* Y8CoAg2 (C2/m), +0.75% uniaxial strain along [001]: PBEsol N(E) within ~0.4 eV of E_F 0.981 states/eV per atom, strain energy per atom 0.259 meV/atom, uniaxial stress (tension positive) 0.439 GPa